DFT results

| Crystal | Space group | Method | Volume of the unit cell (4 atoms) [Å³] | Volume per atom [Å³] |
|---|---|---|---|---|
| HfIr3 | Pm-3m | PET-MAD-S 1.6 (machine-learned potential) | 61.41 | 15.35 |